Computed values

compound, space group, theory, result
K3FeF5, C2/c, r2SCAN+U, conventional cell volume 566.6 Å³; number of atoms in the cell 36
Li4GeTeSe3, Pmn21, r2SCAN+rVV10, conventional cell volume 428.0 Å³; number of atoms in the cell 18
Ca2BiInS5, Cmc21, PET-MAD-S 1.6 (machine-learned potential), conventional cell volume (36 atoms) 856.5 Å³; volume per atom 23.79 Å³
MgZn4O5, Cm, DFT-PBEsol, conventional cell volume 236.9 Å³; number of atoms in the cell 20